{"compound": "monoclinic Ga2AlTe3", "space_group": "C2/m", "method": "r²SCAN+rVV10", "B/G": 1.64, "longitudinal speed of sound [km s⁻¹]": 2.89, "sound velocity vT (shear mode) [km s⁻¹]": 1.68, "mean acoustic wave velocity [km s⁻¹]": 1.86, "TD [K]": 177, "κL,min [W/(m·K)]": 0.35}
{"compound": "rhombohedral MgCu2Zn2", "space_group": "R-3m", "method": "r²SCAN", "Vzz(Mg) [×10²¹ V/m²]": 0.72, "EFG asymmetry (Mg)": 0.00, "Mg NQCC (absolute value) [MHz]": 3.44, "highest ν_NQR(Mg) [MHz]": 1.03, "Vzz(Cu) [×10²¹ V/m²]": -1.44, "EFG asymmetry (Cu)": 0.00}
{"compound": "trigonal KNaPH", "space_group": "P3m1", "method": "vdW-DF2", "wavenumber of the lowest-lying optical phonon at the Brillouin zone centre (negative if imaginary) [1/cm]": 78.56}
{"compound": "tetragonal Ti3Co2Al", "space_group": "P4/mmm", "method": "r²SCAN + spin-orbit coupling", "Co orbital moment for magnetization along the c axis [μB]": 0.041, "orbital magnetic moment of cobalt with spins along the a axis [μB]": 0.042}
{"compound": "MgPtIn", "space_group": "I4mm", "system": "(100) surface, 5.2 Å film", "method": "LDA", "WF [eV]": 4.35}
{"compound": "monoclinic Ta4W2C5", "space_group": "C2/m", "method": "r²SCAN", "ρ [g/cm^3]": 15.06, "atomisation energy per atom [eV/atom]": 8.19, "density of states at the Fermi energy [per eV per atom]": 0.449}
{"compound": "orthorhombic Ca2(CO3)F2", "space_group": "Pbcn", "system": "electron carriers", "method": "HSE06 + spin-orbit coupling", "peak τ-scaled power factor σS²/τ at 300 K [×10¹⁰ W/(m K² s)]": 13, "peak τ-scaled power factor σS²/τ at 600 K [×10¹⁰ W/(m K² s)]": 25, "peak τ-scaled power factor σS²/τ at 900 K [×10¹⁰ W/(m K² s)]": 29}
{"compound": "cubic Na2WO4", "method": "HSE06", "unit cell dimension a [Å]": 9.148, "experimental value": "a = 9.108 Å (spinel)"}
{"compound": "Te-Se-Ge glass (32 at.% Se and 24 at.% Ge, balance Te)", "method": "r²SCAN+rVV10", "remark": "a learned potential made the glass", "average BEC of Ge [e]": 2.38, "average BEC of Se [e]": -1.58, "average BEC of Te [e]": -0.14}
{"compound": "orthorhombic KNaReH9", "space_group": "Pnma", "method": "r²SCAN", "average Bader volume of K [Å3]": 20.8, "average Bader volume of Na [Å3]": 9.5, "average Bader volume of Re [Å3]": 13.4, "average Bader volume of H [Å3]": 8.9}
{"compound": "tetragonal Li2NbVOs2Ge2", "space_group": "P-4m2", "method": "HSE06", "calculated lowest direct bandgap [eV]": 1.39, "calculated band gap in the presence of spin-orbit coupling [eV]": 0.58, "calculated SOC-corrected minimum direct gap [eV]": 1.37}
{"compound": "triclinic Na2BiCuF8", "space_group": "P-1", "method": "r²SCAN", "distance to the convex hull [meV per atom]": 86, "atomisation energy per atom [eV/atom]": 3.66, "ρ [g/cm^3]": 4.61, "SOC-corrected formation energy [eV/atom]": -2.330}
{"compound": "cubic LiVOsSi", "space_group": "F-43m", "method": "SCAN", "atomic volume [Å3/atom]": 12.3}
{"compound": "eta-AuSn4", "space_group": "Ccce", "method": "derived from Eliashberg theory (on r²SCAN's linear response, with PBEsol's spin-orbit correction)", "defect-free depairing current density jdp [MA/cm²]": 19.1}
{"compound": "triclinic C10H10N2O8S2Zn", "space_group": "P-1", "method": "r²SCAN+rVV10", "elastic stiffness constant C44 [GPa]": 12.4, "elastic stiffness constant C55 [GPa]": 6.5, "elastic stiffness constant C66 [GPa]": 12.4, "elastic stiffness constant C14 [GPa]": -0.8, "elastic stiffness constant C15 [GPa]": -0.2, "elastic stiffness constant C16 [GPa]": -1.1}
{"compound": "Ta-Ti-Bi-O glass (cation ratio Ta:Ti:Bi = 50:40:10)", "method": "r²SCAN+rVV10", "remark": "a learned potential made the glass", "average BEC of Bi [e]": 4.62, "average BEC of O [e]": -2.58, "average BEC of Ta [e]": 6.36, "average BEC of Ti [e]": 5.11}